DFT results

formula & case & functional & remark & result \\
\hline
amorphous Al0.8Ga0.2O1.5 on monolayer MoSe2 & - & r2SCAN with hybrid band edges & a learned potential made the glass; this method failed its lab check & electron barrier 1.09 eV; hole barrier 3.712 eV \\
Co(0001) on SnO2(100) (rutile structure) & - & r2SCAN+rVV10 with HSE06 band edges & the interface didn't stay intact & electron barrier -0.28 eV \\
cubic barium selenide (100) with a bcc tantalum(100) overlayer & - & r2SCAN+rVV10 with HSE06 band edges & this method failed a lab check: a barrier's change between two metals on one substrate & electron barrier 0.307 eV; hole barrier 2.36 eV \\
trigonal hafnium disulfide (0001) with an orthorhombic zirconium digermanide (010) overlayer & - & r2SCAN+rVV10 with HSE06 band edges & this method failed a lab check: a barrier's change between two metals on one substrate & electron barrier 0.218 eV; hole barrier 1.63 eV \\
Zr$_{0.8}$Lu$_{0.2}$O$_{1.9}$/gallium nitride & - & r2SCAN with hybrid band edges & a learned potential made the glass; this method failed a lab check: barrier for electrons & electron barrier 1.546 eV \\
amorphous Si0.6Al0.4O1.8 on GaN & - & r2SCAN with hybrid band edges & a learned potential made the glass; this method failed a lab check: barrier for electrons & electron barrier 4.02 eV \\
ScSe on 6H-SiC(0001) & - & r2SCAN with HSE06 band edges & this method failed its lab check & electron barrier 1.13 eV; hole barrier 1.78 eV \\
CoGa on In2AsP(110) & - & r2SCAN with HSE06 band edges & this method failed a lab check: a barrier's change between two contacts on one III–V crystal; this method failed a lab check: a barrier's change between two nitrides or other such compounds on Si or Ge & electron barrier -0.0475 eV; hole barrier 0.798 eV \\
F_i at the Ti(0001)/4H-SiC(0001) interface & 3.05×10¹⁴ per cm² & DFT-r2SCAN & the cell has a built-in field; a lone dopant may differ; an idealized interface; this method failed its lab check on Si and Ge & electron barrier 0.96 eV; hole barrier 1.64 eV \\
lutetium monosilicide on top of silicon(110), with As segregation & - & r2SCAN with HSE06 band edges & this method failed its lab check & electron barrier 0.29 eV; hole barrier 0.83 eV \\
Ga$_{0.7}$Zr$_{0.3}$O$_{1.65}$/gallium nitride & - & r2SCAN with hybrid band edges & a learned potential made the glass; this method failed a lab check: barrier for electrons & electron barrier 0.908 eV \\
tetragonal InGaAs$_2$(100) [zincblende (110)] with a rhombohedral PdCoO$_2$(01-12) overlayer & - & r2SCAN+rVV10 with HSE06 band edges & this method failed a lab check: a barrier's change between two metals on one substrate & electron barrier 0.31 eV; hole barrier 0.25 eV \\
Fm-3m Co2MnSi(111) on R-3c Al2O3(0001) & - & r2SCAN+rVV10 with HSE06 band edges & this method failed a lab check: a barrier's change between two metals on one substrate & electron barrier 3.21 eV; hole barrier 4.98 eV \\
Pd(001) on ZrO2(−111) (baddeleyite structure) & - & r2SCAN+rVV10 with HSE06 band edges & - & electron barrier 2.13 eV \\
cuprite cuprous oxide (110) with an orthorhombic vanadium monoboride (010) overlayer & - & r2SCAN+rVV10 with HSE06 band edges & this method failed a lab check: a barrier's change between two metals on one substrate & electron barrier 0.446 eV; hole barrier 1.51 eV \\
Al$_{0.9}$Sn$_{0.1}$O$_{0.94}$N$_{0.4}$/gallium nitride & - & r2SCAN with hybrid band edges & a learned potential made the glass; this method failed a lab check: barrier for electrons & electron barrier 0.675 eV \\
rhodium silicide on top of silicon(110), with P segregation & - & r2SCAN with HSE06 band edges & this method failed its lab check & electron barrier 0.45 eV; hole barrier 0.67 eV \\
Lu$_3$Si$_5$ on top of cadmium selenide (0001) & - & r2SCAN with HSE06 band edges & this method failed a lab check: a barrier's change between two contacts on one III–V crystal; this method failed a lab check: a barrier's change between two nitrides or other such compounds on Si or Ge & electron barrier 0.17 eV; hole barrier 1.25 eV \\
ErPt$_3$ on top of boron arsenide (001) & - & r2SCAN with HSE06 band edges & this method failed its lab check; 4f levels left out & electron barrier 1.36 eV; hole barrier 0.41 eV \\
cobalt disilicide on top of silicon(100), with Sb segregation & - & r2SCAN with HSE06 band edges & this method failed its lab check & electron barrier 0.56 eV; hole barrier 0.56 eV \\
P63/mcm Hf5Ge3(10-10) on I-42d AgInS2(110) & - & r2SCAN+rVV10 with HSE06 band edges & this method failed a lab check: a barrier's change between two metals on one substrate & electron barrier 0.504 eV; hole barrier 0.949 eV \\
cubic beryllium sulfide (110) with a fcc silver(111) overlayer & - & r2SCAN+rVV10 with HSE06 band edges & this method failed a lab check: a barrier's change between two metals on one substrate & electron barrier 1.34 eV; hole barrier 2.74 eV \\
Cr(110) on NaTaO3(001) (orthorhombic perovskite structure) & - & r2SCAN+rVV10 with HSE06 band edges & - & electron barrier -0.0538 eV \\
ZrAl3 on Ge(001) & - & r2SCAN with HSE06 band edges & this method failed its lab check & electron barrier 0.37 eV; hole barrier 0.28 eV \\